TiPt2Zn3 (C2/m) was studied in r2SCAN, where its Im ε_inter at ħω = 0.5 eV equals 43, its Im ε_inter at ħω = 0.75 eV equals 38, its Im ε_inter at ħω = 1 eV equals 32, its Im ε_inter at ħω = 1.25 eV equals 33, its Im ε_inter at ħω = 1.5 eV equals 30 and its Im ε_inter at ħω = 2 eV equals 26.
Within r2SCAN, Ba3Sr4Au4 (Immm) is found to have a shear modulus of 8.6 GPa, a Young's modulus E of 23.3 GPa, a Poisson's ratio (μ) of 0.35, a calculated density of 6.39 g/cc, an incompressibility K of 26.3 GPa and a Ranganathan–Ostoja-Starzewski anisotropy index of 0.41.